First-principles data

LiLa4NiO8 in Cmmm by r2SCAN (on a learned potential's structures, which DFT didn't relax again where its forces were small, with any size correction from that potential's own relaxations) (remark: here with no correction for the supercell's size) → migration barrier for O by vacancies along the easiest path 0.94 eV